When Sr2CaPd4As3 (P-4m2, No. 115) is calculated with r²SCAN, the electric field gradient Vzz at Sr is 2.57 ×10²¹ V/m², the EFG asymmetry parameter η at the Sr site is 0.22, the abs(CQ) for Sr is 18.9 MHz, the highest Sr NQR frequency is 3.14 MHz, the electric field gradient Vzz at Ca is 3.52 ×10²¹ V/m² and the EFG asymmetry parameter η at the Ca site is 0.00.
We ran r²SCAN on Mg4Ta3NbN8 (R-3m, No. 166) and found that its electric field gradient Vzz at Ta is -7.35 ×10²¹ V/m², its EFG asymmetry parameter η at the Ta site is 0.06, its abs(CQ) for Ta is 563 MHz, its highest Ta NQR frequency is 121 MHz, its electric field gradient Vzz at Nb is -2.73 ×10²¹ V/m² and its EFG asymmetry parameter η at the Nb site is 0.00.
When La2Au2Ga3 (C2/m) is calculated with r²SCAN, the electric field gradient Vzz at La is 4.66 ×10²¹ V/m², the EFG asymmetry parameter η at the La site is 0.46, the abs(CQ) for La is 23.2 MHz and the highest La NQR frequency is 4.86 MHz.
We ran r²SCAN on Zr2Ni9Sb (P4/mmm, No. 123) and found that its electric field gradient Vzz at Zr is 0.38 ×10²¹ V/m², its EFG asymmetry parameter η at the Zr site is 0.00, its abs(CQ) for Zr is 1.63 MHz, its highest Zr NQR frequency is 0.490 MHz, its electric field gradient Vzz at Sb is 3.62 ×10²¹ V/m² and its EFG asymmetry parameter η at the Sb site is 0.00.
When Rb2HgHCl5 (Cmc21, No. 36) is calculated with r²SCAN+rVV10, the electric field gradient Vzz at H is 0.99 ×10²¹ V/m², the EFG asymmetry parameter η at the H site is 0.03, the abs(CQ) for H is 0.068 MHz and the highest H NQR frequency is 0.052 MHz.
When ordered CsI0.2Br0.8 (I4/mmm, No. 139) is calculated with r²SCAN+rVV10, the electric field gradient Vzz at I is 2.24 ×10²¹ V/m², the EFG asymmetry parameter η at the I site is 0.00, the abs(CQ) for I is 37.2 MHz and the highest I NQR frequency is 11.2 MHz.
When MnPt5Ga (P4/mmm, No. 123) is calculated with r²SCAN, the electric field gradient Vzz at Mn is -0.52 ×10²¹ V/m², the EFG asymmetry parameter η at the Mn site is 0.00, the abs(CQ) for Mn is 4.16 MHz, the highest Mn NQR frequency is 1.25 MHz, the electric field gradient Vzz at Ga is -1.07 ×10²¹ V/m² and the EFG asymmetry parameter η at the Ga site is 0.00.
We ran r²SCAN+rVV10 on Rb3MnSc3Te8 (R-3m) and found that its electric field gradient Vzz at Rb is -5.27 ×10²¹ V/m², its EFG asymmetry parameter η at the Rb site is 0.32, its abs(CQ) for Rb is 17.0 MHz, its highest Rb NQR frequency is 8.65 MHz, its electric field gradient Vzz at Mn is -0.45 ×10²¹ V/m² and its EFG asymmetry parameter η at the Mn site is 0.00.
We ran r²SCAN+rVV10 on Ba3Al2S6 (C2/c, No. 15) and found that its electric field gradient Vzz at Al is 1.90 ×10²¹ V/m², its EFG asymmetry parameter η at the Al site is 0.78, its abs(CQ) for Al is 6.74 MHz and its highest Al NQR frequency is 1.85 MHz.
When TiNbC (P3m1, No. 156) is calculated with r²SCAN, the electric field gradient Vzz at Ti is -0.97 ×10²¹ V/m², the EFG asymmetry parameter η at the Ti site is 0.00, the abs(CQ) for Ti is 5.82 MHz, the highest Ti NQR frequency is 1.25 MHz, the electric field gradient Vzz at Nb is 2.16 ×10²¹ V/m² and the EFG asymmetry parameter η at the Nb site is 0.00.
We ran r²SCAN+rVV10 on SrAgBiTe3 (P21/m, No. 11) and found that its electric field gradient Vzz at Ag is 3.43 ×10²¹ V/m², its EFG asymmetry parameter η at the Ag site is 0.10, its electric field gradient Vzz at Sr is 2.23 ×10²¹ V/m², its EFG asymmetry parameter η at the Sr site is 0.16, its abs(CQ) for Sr is 16.4 MHz and its highest Sr NQR frequency is 2.73 MHz.
When ordered La2Mg0.5Zn2.5 (P4/mmm, No. 123) is calculated with r²SCAN, the electric field gradient Vzz at Mg is -0.85 ×10²¹ V/m², the EFG asymmetry parameter η at the Mg site is 0.00, the abs(CQ) for Mg is 4.10 MHz and the highest Mg NQR frequency is 1.23 MHz.
When ThNI (P4/nmm, No. 129) is calculated with r²SCAN+rVV10, the electric field gradient Vzz at Th is 35.6 ×10²¹ V/m², the EFG asymmetry parameter η at the Th site is 0.00, the abs(CQ) for Th is 2678 MHz, the highest Th NQR frequency is 803 MHz, the electric field gradient Vzz at N is 0.71 ×10²¹ V/m² and the EFG asymmetry parameter η at the N site is 0.00.
We ran r²SCAN+U on MgCrSi2O6 (Pbca) and found that its electric field gradient Vzz at Mg is -0.66 ×10²¹ V/m², its EFG asymmetry parameter η at the Mg site is 0.69, its abs(CQ) for Mg is 3.17 MHz, its highest Mg NQR frequency is 0.882 MHz, its electric field gradient Vzz at Cr is -4.64 ×10²¹ V/m² and its EFG asymmetry parameter η at the Cr site is 0.54.
We ran r²SCAN+rVV10 on Ca2EuAsCl3 (P4/mmm, No. 123) and found that its electric field gradient Vzz at Ca is -5.20 ×10²¹ V/m², its EFG asymmetry parameter η at the Ca site is 0.10, its abs(CQ) for Ca is 5.13 MHz, its highest Ca NQR frequency is 1.10 MHz, its electric field gradient Vzz at Eu is -18.7 ×10²¹ V/m² and its EFG asymmetry parameter η at the Eu site is 0.00.
We ran r²SCAN+U on TlCeW2O8 (C2/c, No. 15) and found that its electric field gradient Vzz at Tl is -2.63 ×10²¹ V/m², its EFG asymmetry parameter η at the Tl site is 0.86, its electric field gradient Vzz at W is 29.7 ×10²¹ V/m² and its EFG asymmetry parameter η at the W site is 0.82.
We ran r²SCAN on Ni2Ga (C2/m, No. 12) and found that its electric field gradient Vzz at Ga is 2.91 ×10²¹ V/m², its EFG asymmetry parameter η at the Ga site is 0.25, its abs(CQ) for Ga is 12.0 MHz and its highest Ga NQR frequency is 6.07 MHz.
When Li4(OH)3I (P21/m, No. 11) is calculated with r²SCAN, the electric field gradient Vzz at I is 6.16 ×10²¹ V/m², the EFG asymmetry parameter η at the I site is 0.06, the abs(CQ) for I is 102 MHz and the highest I NQR frequency is 30.7 MHz.
We ran r²SCAN+U on LiPbVCl6 (P312, No. 149) and found that its electric field gradient Vzz at V is 7.42 ×10²¹ V/m², its EFG asymmetry parameter η at the V site is 0.00, its abs(CQ) for V is 9.32 MHz, its highest V NQR frequency is 2.00 MHz, its electric field gradient Vzz at Cl is 9.97 ×10²¹ V/m² and its EFG asymmetry parameter η at the Cl site is 0.56.
When Mg6AuGa (I4/mmm, No. 139) is calculated with r²SCAN, the electric field gradient Vzz at Ga is -2.50 ×10²¹ V/m², the EFG asymmetry parameter η at the Ga site is 0.00, the abs(CQ) for Ga is 10.3 MHz and the highest Ga NQR frequency is 5.17 MHz.
When Rb2NaAl6F21 (C2, No. 5) is calculated with r²SCAN, the electric field gradient Vzz at Rb is 1.54 ×10²¹ V/m², the EFG asymmetry parameter η at the Rb site is 0.55, the abs(CQ) for Rb is 4.98 MHz, the highest Rb NQR frequency is 2.61 MHz, the electric field gradient Vzz at Na is 0.84 ×10²¹ V/m² and the EFG asymmetry parameter η at the Na site is 0.29.
We ran r²SCAN on Na3Cd2TcO6 (C2/m, No. 12) and found that its electric field gradient Vzz at Cd is 5.66 ×10²¹ V/m², its EFG asymmetry parameter η at the Cd site is 0.47, its electric field gradient Vzz at Tc is -8.74 ×10²¹ V/m², its EFG asymmetry parameter η at the Tc site is 0.38, its abs(CQ) for Tc is 27.3 MHz and its highest Tc NQR frequency is 4.49 MHz.
When Na3Cd4F12 (Im-3, No. 204) is calculated with r²SCAN, the electric field gradient Vzz at F is 10.8 ×10²¹ V/m² and the EFG asymmetry parameter η at the F site is 0.20.
When alluaudite-type KCu4(AsO4)3 is calculated with r²SCAN+U, the electric field gradient Vzz at K is -1.58 ×10²¹ V/m², the EFG asymmetry parameter η at the K site is 0.32, the abs(CQ) for K is 2.31 MHz and the highest K NQR frequency is 1.17 MHz.
We ran r²SCAN on NiNb4S8 (P63/mmc) and found that its electric field gradient Vzz at Ni is -0.40 ×10²¹ V/m², its EFG asymmetry parameter η at the Ni site is 0.00, its abs(CQ) for Ni is 1.56 MHz and its highest Ni NQR frequency is 0.781 MHz.
We ran r²SCAN on Ti3Rh5Pd (P63/mcm, No. 193) and found that its electric field gradient Vzz at Ti is 2.08 ×10²¹ V/m², its EFG asymmetry parameter η at the Ti site is 0.50, its abs(CQ) for Ti is 12.4 MHz, its highest Ti NQR frequency is 2.59 MHz, its electric field gradient Vzz at Pd is -1.49 ×10²¹ V/m² and its EFG asymmetry parameter η at the Pd site is 0.00.
We ran r²SCAN on BaMn2Ge2 (I4/mmm, No. 139) and found that its electric field gradient Vzz at Ba is 0.76 ×10²¹ V/m², its EFG asymmetry parameter η at the Ba site is 0.00, its abs(CQ) for Ba is 4.34 MHz, its highest Ba NQR frequency is 2.17 MHz, its electric field gradient Vzz at Mn is 1.33 ×10²¹ V/m² and its EFG asymmetry parameter η at the Mn site is 0.00.
When BaCuAs (I41md, No. 109) is calculated with r²SCAN+rVV10, the electric field gradient Vzz at Ba is -7.89 ×10²¹ V/m², the EFG asymmetry parameter η at the Ba site is 0.37, the abs(CQ) for Ba is 45.0 MHz, the highest Ba NQR frequency is 23.0 MHz, the electric field gradient Vzz at Cu is 11.4 ×10²¹ V/m² and the EFG asymmetry parameter η at the Cu site is 0.06.
When Cs3ScAs2 (Ibam) is calculated with r²SCAN+rVV10, the electric field gradient Vzz at Sc is -2.82 ×10²¹ V/m², the EFG asymmetry parameter η at the Sc site is 0.36, the abs(CQ) for Sc is 15.0 MHz, the highest Sc NQR frequency is 3.17 MHz, the electric field gradient Vzz at As is 4.67 ×10²¹ V/m² and the EFG asymmetry parameter η at the As site is 0.29.
We ran r²SCAN on Ba2AuZn4Al3 (P-4m2, No. 115) and found that its electric field gradient Vzz at Ba is -3.08 ×10²¹ V/m², its EFG asymmetry parameter η at the Ba site is 0.69, its abs(CQ) for Ba is 17.6 MHz and its highest Ba NQR frequency is 9.44 MHz.
We ran r²SCAN+rVV10 on C4H7Cl3O (P21/c, No. 14) and found that its electric field gradient Vzz at O is -18.5 ×10²¹ V/m², its EFG asymmetry parameter η at the O site is 0.29, its abs(CQ) for O is 11.4 MHz and its highest O NQR frequency is 3.38 MHz.
We ran r²SCAN on Pd6PtAg2 (C2/m, No. 12) and found that its electric field gradient Vzz at Ag is -0.86 ×10²¹ V/m² and its EFG asymmetry parameter η at the Ag site is 0.66.